Calculated properties

Task: estimate the r²SCAN+U result for RaCo₂CmO₅ (space group No. 123) (remark: One compound that might be among its lowest competing phases, RaCo4Cm3O12 (structure by analogy, space group Pm, with 20 atoms in its primitive cell), went uncalculated, so the energy above the hull may be too low).
Answer: energy above hull 28 meV/atom

Q: What does r²SCAN+rVV10 give for zirconium selenite (space group No. 164)?
A: The energy above hull is 42 meV/atom, the cohesive energy is 4.94 eV/atom and the density is 4.09 g/cm³.
Measurements on Zr(SeO3)2 (phase not stated) find a density of 4.3 g/cm³.